DFT results

We ran r²SCAN on CrRu (space group Pmma) and found that its unit-cell volume is 52.88 Å³ and its number of atoms in the cell is 4.

We ran HSE06+D3 on bismuth(III) selenide (Bi₂Se₃) (space group P3̄m1) and found that its unit-cell volume (Z = 1) is 149.1 Å³.

We ran PBEsol on Ga₂AlP₂As (space group P3m1) and found that its unit-cell volume is 126.1 Å³ and its number of atoms in the cell is 6.

When MnNiAl (space group P6₃/mmc) is calculated with SevenNet-l3i5 (machine-learned potential), the unit-cell volume (Z = 2) is 73.59 Å³.